Simulation summary

| formula | space group | functional | absorption of a small sphere in water (400 to 700 nm) [μm²/μm³] | absorption of a small sphere in water (700 to 1350 nm) [μm²/μm³] |
|---|---|---|---|---|
| L12 Mn3Rh | Pm-3m | r2SCAN | 12 | 3.0 |
| tetragonal La4ScZn | P4/mmm | r2SCAN | 17 | 4.0 |
| hexagonal Ca3In4Ge2 | P-62m | r2SCAN | 12 | 4.1 |
| tetragonal MgPd5Sb | P4/mmm | r2SCAN | 17 | 3.9 |
| hexagonal BaAu2Zn3 | P6/mmm | r2SCAN | 22 | 3.2 |
| monoclinic Ca4Ga2Si5 | P2/m | r2SCAN | 14 | 8.3 |
| monoclinic Mg2Pd2Zn3 | C2/m | r2SCAN | 24 | 2.2 |
| Mg2Pd2Ga3 | C2/m | r2SCAN | 17 | 4.4 |
| tetragonal Sr8In | I4/mmm | r2SCAN | 51 | 8.2 |
| orthorhombic ScHf2Cu4Si4 | Immm | r2SCAN | 11 | 5.0 |
| LaYPSe | R3m | r2SCAN+rVV10 | 8.3 | 25 |
| tetragonal Mg5Ag3 | I4/mcm | r2SCAN | 7.7 | 1.7 |
| tetragonal Sr2Ag4Sn3Bi | P-4m2 | r2SCAN | 22 | 6.8 |
| orthorhombic GST-415 | Immm | r2SCAN+rVV10 | 5.9 | 1.5 |
| orthorhombic Ca3Zn3Ga2 | Cmcm | r2SCAN | 22 | 5.3 |
| Ba3Ge2Bi2 | Immm | r2SCAN+rVV10 | 13 | 6.8 |
| orthorhombic LaAgGa2 | Pnma | r2SCAN | 11 | 3.1 |
| monoclinic MgCu3Al9 | C2/m | r2SCAN | 5.5 | 1.7 |
| orthorhombic La2Ni5Cu5 | Pmmm | r2SCAN | 18 | 3.8 |
| monoclinic La6Si2AsTe3 | C2/m | r2SCAN+rVV10 | 12 | 6.2 |
| orthorhombic CaBi2TaO8 | Cmmm | r2SCAN | 6.1 | 12 |
| Rh2Sb | Fm-3m | r2SCAN | 19 | 6.9 |
| tetragonal LuFe2B2 | I4/mmm | r2SCAN | 14 | 5.0 |
| tetragonal NaLaCo4P4 | P4/mmm | r2SCAN | 22 | 7.7 |